Simulation summary

LAK run on B11 ZrAg (P4/nmm) finished: volume of the unit cell = 85.62 Å³, number of formula units Z = 2
r2SCAN+rVV10 run on LiLaSnBi (P4/nmm) finished: volume of the unit cell = 220.8 Å³, number of formula units Z = 2
MACE-MPA-0 (machine-learned potential) run on HfNbN2 (P3m1) (remark: doubtful: it relaxed to a cell whose proportions differ from the given one's by over 8%) finished: volume of the unit cell = 54.89 Å³, number of atoms in the cell = 4
RPBE run on SrMgF4 (P4/mmm) finished: volume of the unit cell = 84.47 Å³, number of atoms in the cell = 6, volume per atom = 14.08 Å³
r²SCAN run on Fe3GaGe2 (P6/mmm) finished: volume of the unit cell = 87.06 Å³, number of formula units Z = 1
r²SCAN run on Tl3FeS4 (C2) finished: volume of the unit cell = 406.1 Å³, number of formula units Z = 2, volume per atom = 25.38 Å³
MEAM (force field) run on Mn6Fe6Co2Ni (Cm) finished: volume of the unit cell (Z = 2) = 355.8 Å³
PET-OMAD-S (machine-learned potential) run on NbZrN2 (P-6m2) finished: volume of the unit cell = 44.17 Å³, number of atoms in the cell = 4, volume per atom = 11.04 Å³
GGA-PBE run on antifluorite sodium sulfide finished: volume of the unit cell (Z = 4) = 283.2 Å³
r²SCAN run on SrNi2As2 (I4/mmm) (remark: doubtful: it relaxed to a cell whose proportions differ from the given one's by over 8%) finished: volume of the unit cell (10 atoms) = 182.7 Å³
HSE run on Sc3BiC (R-3m) finished: volume of the unit cell (hexagonal axes) = 282.6 Å³, number of atoms in the cell = 15, volume per atom = 18.84 Å³
r²SCAN run on Ba6Sn2NBr (R-3) finished: volume of the unit cell (hexagonal axes) = 1177 Å³, number of formula units Z = 3
HSE12 run on BSi2P (I-42d) finished: volume of the unit cell (Z = 4) = 240.1 Å³, volume per atom = 15.00 Å³
GGA-PBE run on IrNiSi2 (Pmc2_1) finished: volume of the unit cell = 107.2 Å³, number of atoms in the cell = 8
DFT-LDA run on Sn3GeO8 (Immm) finished: volume of the unit cell = 269.7 Å³, number of formula units Z = 2
r2SCAN+rVV10 run on SnGeSSe (P21/m) finished: volume of the unit cell = 194.2 Å³, number of formula units Z = 2, volume per atom = 24.28 Å³
r2SCAN+U run on V2F5 (C2/c) finished: volume of the unit cell = 338.8 Å³, number of atoms in the cell = 28, volume per atom = 12.10 Å³
r²SCAN run on MgLa2 (I4/mmm) finished: volume of the unit cell = 199.6 Å³, number of formula units Z = 2
GGA-PBEsol run on Ti2NbSi3 (P-6m2) finished: volume of the unit cell = 89.88 Å³, number of atoms in the cell = 6, volume per atom = 14.98 Å³
HSE06+D3 run on C8H4As2 (P2_1/c) finished: volume of the unit cell (28 atoms) = 438.9 Å³
r²SCAN run on Co5Al2SiB2 (P4/mbm) finished: volume of the unit cell (20 atoms) = 195.2 Å³
PET-OMat-S (machine-learned potential) run on Ti3Co3RuAl (C222_1) finished: volume of the unit cell = 424.8 Å³, number of atoms in the cell = 32
r²SCAN run on BeMnSe2 (I-42d) finished: volume of the unit cell (Z = 4) = 332.0 Å³, volume per atom = 20.75 Å³
revPBE run on manganocolumbite (manganese niobate) finished: volume of the unit cell (36 atoms) = 440.6 Å³